First-principles data

orthorhombic TaO₂Br (Cmcm, no. 63)
functional: r²SCAN+rVV10
distance between the nearest tantalum and oxygen atoms: 1.92 Å
distance between the nearest tantalum and bromine atoms: 2.76 Å